Computed values

With r²SCAN shifted to the HSE06 gap + SOC, we obtain for Br1 Cl1 I2 Rb4 [P2/m] an optical absorption edge at 1 μm⁻¹ (direct transitions only) of 4.73 eV, a computed absorption onset relative to the band gap of 0.17 eV, an optical absorption edge at 10 μm⁻¹ (direct transitions only) of 5.86 eV, a direct optical absorption coefficient α at λ = 589 nm of 0.00 per μm and an ideal solar conversion efficiency of a 0.5 micron thick PV cell without phonon-assisted absorption of 0.0 %.

With HSE06, we obtain for Mg1 Nb3 O8 [Cm] a highest Nb on-site moment magnitude within atom-centered spheres of 0.29 μ_B.

With r2SCAN, we obtain for Pt6 Sc1 Zn1 [P4/mmm] a computed band gap with SOC of 0.00 eV.

With r²SCAN+rVV10, we obtain for ikunolite (Bi4S3) [R-3m] a computed band gap with SOC of 0.00 eV.

With r2SCAN, we obtain for Co5 Fe1 Ga6 [Immm] a worst-axis resistivity scaling figure of merit ρ0 × λ of 26.7 ×10⁻¹⁶ Ω m².

With r2SCAN, we obtain for Cs3 Hg1 Sn4 [Pmmn] a volume per atom of 44.4 Å³/atom.

With r²SCAN+rVV10 with HSE06 band edges, we obtain for Fm-3m NaCl(100) on C2/m As2Te3(100) a band offset VBM(film) − VBM(substrate) of -2.69 eV and a band offset CBM(film) − CBM(substrate) of 3.33 eV.

Calculations on Ag15 Cd1 In15 S16 Se16 Sn1 [C2] (without spin polarization) with HSEsol yield a computed energy band gap of 0.69 eV.

With PBEsol, we obtain for As4 Ga4 Hg1 S1 [R3m] a volume per atom of 23.1 Å³/atom.

With GW (G0W0@r²SCAN), we obtain for In3 N6 Sc2 Y1 [P3m1] a computed smallest direct gap of 2.344 eV.

Calculations on Au4 Zr3 [I4/mmm] with r2SCAN yield an Im ε_inter at ħω = 3 eV of 15 and an Im ε_inter at ħω = 5 eV of 13.

Calculations on Mn on La's site in Ba2LaAg5S6 [C2/m] with r²SCAN with HSE06 band edges yield an unpaired-spin count for q = 0 of 4 and an unpaired-spin count for q = -1 of 5.

With r2SCAN, we obtain for O6 Pu1 Ra2 Y1 [Fm-3m] a VB1–VB2 splitting in the spin channel of the VBM of 0.01 eV.

Calculations on Ge [P43212] (+1.12% shear strain between [110] and [001]) with HSE06 yield a computed smallest direct gap of 0.959 eV, an E_strain of 0.455 meV atom⁻¹ and a shear stress of 0.627 GPa.

With N12, we obtain for Au2 In4 Pd1 [R-3m] a ΔHf of -0.18 eV per atom.

With r2SCAN, we obtain for Al1 Cu1 Hf1 S4 [Imma] (T/K = 600) a third-order anharmonic force in classically sampled thermal configurations as a percent of the harmonic force of 26, a % of heat-carrying phonon scattering from 4ph processes of 16 and a percentage of lattice thermal conductivity from wave-like tunnelling of 17.

With r2SCAN, we obtain for ZrAs2O7 (zirconium pyroarsenate) [Pnnm] a magnitude of CQ(As) of 93.3 MHz and a position of the highest-frequency peak in the arsenic NQR spectrum of 46.6 MHz.

With r2SCAN, we obtain for Pb2Te2O7 [Cm] a ΔHf of -1.13 eV per atom.

Calculations on Pd6Au5Ga [Immm] with r2SCAN yield a number of electrons in occupied 4p states per Ga atom of 2.0 and an occupied Ga 4p band center relative to the Fermi level of -3.97 eV.

With r2SCAN, we obtain for Cu3 La3 Pd2 [Cmcm] a g(EF) of 0.63 per eV per atom.

With r²SCAN+rVV10, we obtain for cubic NaCl(100) with a monoclinic ZnAs2(100) overlayer a W_sep of 0.223 J m-2, a closest atomic contact across the interface of 3.00 Å and an interfacial dipole of 0.148 eV.

With r²SCAN+U, we obtain for O9 V4 [Pnma] an Im ε_inter at ħω = 0.5 eV of 1.3, an Im ε_inter at ħω = 0.75 eV of 0.68, an Im ε_inter at ħω = 1 eV of 2.4, an Im ε_inter at ħω = 1.25 eV of 3.5, an Im ε_inter at ħω = 1.5 eV of 2.2 and an Im ε_inter at ħω = 2 eV of 1.6.

With r2SCAN, we obtain for Hf1 O6 Ti2 [C2/m] a volume per atom of 11.5 Å³/atom.

Calculations on As3 Ca3 Ga1 [Pnma] with r2SCAN yield a static dielectric constant ε0 of 18.3.

Calculations on amorphous Si69H23N8 at 2.060 g/cm³ with r2SCAN (remark: a learned potential made the glass) yield a total dielectric constant (electronic + ionic) of 13.010.

With r2SCAN, we obtain for Be2 Ca1 N2 [I4/mcm] (T/K = 600) a median group speed of heat-carrying modes in the direction of best heat conduction of 4.8 km s⁻¹ and a median heat-carrier lifetime in the most thermally conductive direction of 1.0 ps.

Calculations on Eu2InSbO7 [Imma] with r2SCAN yield an electric field gradient Vzz at In of 10.4 ×10²¹ V/m², an electric field gradient asymmetry η at the indium nucleus of 0.62, a magnitude of CQ(In) of 194 MHz, a position of the highest-frequency peak in the indium NQR spectrum of 31.3 MHz, an electric field gradient Vzz at Sb of 11.7 ×10²¹ V/m² and an electric field gradient asymmetry η at the antimony nucleus of 0.37.

With r²SCAN+rVV10, we obtain for SmBiMoO5 [C2/m] a ΔHf of -2.42 eV per atom.

With r²SCAN with HSE06 band edges, we obtain for the oxygen vacancy in Cu1 Nb3 O8 [P2_1/c] (atomic position 4e: 0.15, 0.07, 0.45) (remark: further charges may be stable) a transition level (+2/0) above Ev of 0.98 eV, a transition level (+2/0) below Ec of 0.80 eV and a transition level (0/−2) above Ev of 1.42 eV.

Calculations on Ba1 O3 Sn2 [Cmcm] (T/K = 300) with r2SCAN yield a median group speed of heat-carrying modes in the direction of best heat conduction of 1.7 km s⁻¹ and a median heat-carrier lifetime in the most thermally conductive direction of 3.8 ps.

Calculations on Cu2 Pd2 Pt3 [C2/m] with r2SCAN yield a R(450 nm) of 63 %, a R(550 nm) of 68 %, a R(633 nm) of 70 % and a R(650 nm) of 70 %.

With r²SCAN with HSE06 band edges, we obtain for the silicon vacancy in As1 Mg2 P3 Si2 [C2] (remark: further charges may be stable) a double donor level (+2/+1) above Ev of 0.68 eV, a double donor level (+2/+1) below Ec of 1.25 eV, a donor level (+1/0) above Ev of 0.82 eV, a donor level (+1/0) below Ec of 1.11 eV, a transition level (0/−2) above Ev of 1.87 eV and a transition level (0/−2) below Ec of 0.06 eV.